Simulation summary

Crystal, Space group, Method, Result
CuCd2(PO4)2, P-1, r²SCAN, VB1–VB2 splitting in the spin channel of the VBM 0.48 eV
Rb2CmF6, "P-62m, hexagonal", r²SCAN, VB1–VB2 splitting in the spin channel of the VBM 0.00 eV; absolute energy difference between the majority- and minority-spin VBMs 0.22 eV
Na2Ce2USe6, "C2/m, monoclinic", r2SCAN+rVV10, VB1–VB2 splitting in the spin channel of the VBM 0.58 eV; absolute energy difference between the majority- and minority-spin VBMs 0.02 eV
Li6CoO4, "P42/nmc, tetragonal", r2SCAN+U, VB1–VB2 splitting in the spin channel of the VBM 0.10 eV
Na3Y3NpSe8, R-3m, r2SCAN+rVV10, VB1–VB2 splitting in the spin channel of the VBM 0.00 eV
GdBiSe3, R3m, r2SCAN+rVV10, VB1–VB2 splitting in the spin channel of the VBM 0.41 eV
LiNpNSe, R-3m, r²SCAN, VB1–VB2 splitting in the spin channel of the VBM 0.29 eV
Ac3Tc2O10, "C2/m, monoclinic", r²SCAN, VB1–VB2 splitting in the spin channel of the VBM 0.59 eV
C7H7MnN7O, "Cc, monoclinic", r2SCAN+rVV10, VB1–VB2 splitting in the spin channel of the VBM 0.15 eV
Cs2CaCrBr6, "C2/m, monoclinic", r2SCAN+U+rVV10, VB1–VB2 splitting in the spin channel of the VBM 1.01 eV
RbNi(CN)2Br, "I4/mmm, tetragonal", r²SCAN, VB1–VB2 splitting in the spin channel of the VBM 0.20 eV
Ra2Cu(PO4)2, "C2/m, monoclinic", r²SCAN, VB1–VB2 splitting in the spin channel of the VBM 0.30 eV